{"formula": "Tl2Mn(SO4)2·6H2O", "sg": "P21/c", "xc": "r2SCAN+U+rVV10", "isochoric heat capacity (50 K) [J/(mol K)]": 127, "isochoric heat capacity (100 K) [J/(mol K)]": 217, "isochoric heat capacity (200 K) [J/(mol K)]": 335, "isochoric heat capacity (298 K) [J/(mol K)]": 418, "isochoric heat capacity (600 K) [J/(mol K)]": 561, "isochoric heat capacity (1000 K) [J/(mol K)]": 642}
{"formula": "GaAg2La8", "sg": "C2/m", "xc": "r2SCAN", "energy above hull [meV/atom]": 20, "cohesive energy [eV/atom]": 3.86, "states at Fermi level [per eV per atom]": 0.90, "unenhanced Sommerfeld coefficient [mJ/(mol K²)]": 23.2, "density [g/cm³]": 6.65}
{"formula": "NbTiO4", "sg": "Pmma", "xc": "PBEsol+DMFT", "electronic heat capacity coefficient γ [mJ/(mol K²)]": 17.856}
{"formula": "Mg2SSe", "sg": "I-42d", "xc": "PET-OMAD-S (machine-learned potential)", "lowest optical phonon at the zone centre (negative if imaginary) [cm⁻¹]": 75.97, "mean linear thermal expansion coefficient at 300 K [10⁻⁶/K]": 4.770, "mean Grüneisen parameter at 300 K": 0.462, "heat capacity at constant pressure at 300 K [J/(mol K)]": 90.48, "entropy at 298.15 K [J/(mol K)]": 122.68}
{"formula": "Ag2NiInF8", "sg": "P2/m", "xc": "r2SCAN+U", "vibrational entropy (50 K) [J/(mol K)]": 46, "vibrational entropy (100 K) [J/(mol K)]": 122, "vibrational entropy (200 K) [J/(mol K)]": 257, "vibrational entropy (298 K) [J/(mol K)]": 358, "vibrational entropy (600 K) [J/(mol K)]": 553, "vibrational entropy (1000 K) [J/(mol K)]": 703}
{"formula": "ordered MgSe0.5Te0.5", "sg": "P3m1", "xc": "PET-OMAD-S (machine-learned potential)", "lowest optical phonon at the zone centre (negative if imaginary) [cm⁻¹]": 41.92, "mean linear thermal expansion coefficient at 300 K [10⁻⁶/K]": 2.696, "thermal expansion coefficient across the c axis at 300 K [10⁻⁶/K]": 6.348, "thermal expansion coefficient along the c axis at 300 K [10⁻⁶/K]": -4.610, "mean Grüneisen parameter at 300 K": 0.239, "heat capacity at constant pressure at 300 K [J/(mol K)]": 46.68}
{"formula": "AuPd3YB", "sg": "P6/mmm", "xc": "r2SCAN", "energy above hull [meV/atom]": 16, "cohesive energy [eV/atom]": 4.99, "states at Fermi level [per eV per atom]": 0.37, "unenhanced Sommerfeld coefficient [mJ/(mol K²)]": 5.28, "density [g/cm³]": 10.46, "formation energy with spin-orbit coupling [eV/atom]": -0.654}
{"formula": "A15 PdTi3", "xc": "r2SCAN", "energy above hull [meV/atom]": 0.0, "cohesive energy [eV/atom]": 4.88, "states at Fermi level [per eV per atom]": 0.86, "unenhanced Sommerfeld coefficient [mJ/(mol K²)]": 8.08, "density [g/cm³]": 6.43}
{"formula": "Ir2Ti2Gd", "sg": "I4/mmm", "xc": "PBEsol+DMFT", "electronic heat capacity coefficient γ [mJ/(mol K²)]": 12.645}
{"formula": "AuSn with 1 of 10 Au atoms replaced by Co and 5 of 10 Sn atoms by In", "xc": "r2SCAN", "volume change on forming from the elements [%]": 0.210, "heat of formation [eV/atom]": -0.214, "energy above competing phases [eV/atom]": 0.0051}
{"formula": "Pt5AgP", "sg": "P4/mmm", "xc": "r2SCAN", "energy above hull [meV/atom]": 22, "cohesive energy [eV/atom]": 5.17, "states at Fermi level [per eV per atom]": 0.72, "unenhanced Sommerfeld coefficient [mJ/(mol K²)]": 11.90, "density [g/cm³]": 17.04, "formation energy with spin-orbit coupling [eV/atom]": -0.195}
{"formula": "TiTaP2", "sg": "Pc", "xc": "PBEsol+DMFT", "electronic heat capacity coefficient γ [mJ/(mol K²)]": 6.624}
{"formula": "Rh2CoSe6", "sg": "C2/m", "xc": "r2SCAN", "energy above hull [meV/atom]": 21, "cohesive energy [eV/atom]": 3.85, "states at Fermi level [per eV per atom]": 0.24, "unenhanced Sommerfeld coefficient [mJ/(mol K²)]": 5.04, "density [g/cm³]": 7.33}
{"formula": "Rh3Co", "sg": "P-6m2", "xc": "r2SCAN", "energy above hull [meV/atom]": 42, "cohesive energy [eV/atom]": 5.23, "states at Fermi level [per eV per atom]": 1.11, "unenhanced Sommerfeld coefficient [mJ/(mol K²)]": 10.52, "density [g/cm³]": 11.56}
{"formula": "Pt2V5Ta", "sg": "P-4m2", "xc": "r2SCAN", "energy above hull [meV/atom]": 10, "cohesive energy [eV/atom]": 5.81, "states at Fermi level [per eV per atom]": 0.89, "unenhanced Sommerfeld coefficient [mJ/(mol K²)]": 16.72, "density [g/cm³]": 11.84, "formation energy with spin-orbit coupling [eV/atom]": -0.488}
{"formula": "VHf4C2N3", "sg": "I4mm", "xc": "PBEsol+DMFT", "electronic heat capacity coefficient γ [mJ/(mol K²)]": 11.51}
{"formula": "CuCrMg14", "sg": "Amm2", "xc": "r2SCAN", "energy above hull [meV/atom]": 74, "cohesive energy [eV/atom]": 1.90, "states at Fermi level [per eV per atom]": 0.33, "unenhanced Sommerfeld coefficient [mJ/(mol K²)]": 12.5, "density [g/cm³]": 2.25}
{"formula": "InNiCoSb", "sg": "P2_1", "case": "(100) slab, 9.7 Å film", "xc": "PBEsol+DMFT", "electronic heat capacity coefficient γ [mJ/(mol K²)]": 15.476}
{"formula": "Au3V12Si", "sg": "Pmmm", "xc": "r2SCAN", "energy above hull [meV/atom]": 12, "cohesive energy [eV/atom]": 4.64, "states at Fermi level [per eV per atom]": 1.03, "unenhanced Sommerfeld coefficient [mJ/(mol K²)]": 38.9, "density [g/cm³]": 9.08, "formation energy with spin-orbit coupling [eV/atom]": -0.235}
{"formula": "Dy2SrS4", "sg": "Pnma", "xc": "r2SCAN", "vibrational entropy (50 K) [J/(mol K)]": 25.9, "vibrational entropy (100 K) [J/(mol K)]": 79.8, "vibrational entropy (200 K) [J/(mol K)]": 170.1, "vibrational entropy (298 K) [J/(mol K)]": 233.1, "vibrational entropy (600 K) [J/(mol K)]": 350.7, "vibrational entropy (1000 K) [J/(mol K)]": 438.9}
{"formula": "Al2Ga2Sb2O9", "sg": "Pbam", "xc": "r2SCAN", "isochoric heat capacity (50 K) [J/(mol K)]": 38, "isochoric heat capacity (100 K) [J/(mol K)]": 104, "isochoric heat capacity (200 K) [J/(mol K)]": 208, "isochoric heat capacity (298 K) [J/(mol K)]": 272, "isochoric heat capacity (600 K) [J/(mol K)]": 340, "isochoric heat capacity (1000 K) [J/(mol K)]": 362}
{"formula": "amorphous C43H26B23Si8 at 2.093 g/cm³", "xc": "r2SCAN+rVV10", "remark": "a learned potential made the glass", "vibrational entropy at 300 K [k_B per atom]": 0.787, "zero-point energy [meV/atom]": 175}
{"formula": "V2Ti4O9", "sg": "Cc", "xc": "r2SCAN+U", "vibrational entropy (50 K) [J/(mol K)]": 6, "vibrational entropy (100 K) [J/(mol K)]": 40, "vibrational entropy (200 K) [J/(mol K)]": 144, "vibrational entropy (298 K) [J/(mol K)]": 244, "vibrational entropy (600 K) [J/(mol K)]": 470, "vibrational entropy (1000 K) [J/(mol K)]": 652}
{"formula": "Sc6PtSe5", "sg": "C2/m", "xc": "r2SCAN", "energy above hull [meV/atom]": 2, "cohesive energy [eV/atom]": 5.29, "states at Fermi level [per eV per atom]": 0.25, "unenhanced Sommerfeld coefficient [mJ/(mol K²)]": 7.2, "density [g/cm³]": 5.72, "formation energy with spin-orbit coupling [eV/atom]": -1.748}